Calculations on a hexagonal MnAs(10-10)/cubic Cu3TaS4(110) junction with r2SCAN+rVV10 (remark: this method failed a lab check: work of separation) yield a separation work of 0.80 J/m^2. With r2SCAN+rVV10, we obtain for a tetragonal InGaSb2(100) [zincblende (110)]/cubic TlBr(110) junction a separation work of 0.314 J/m^2, a minimum distance across the interface d_min of 2.85 angstrom and an interfacial dipole of 0.457 eV.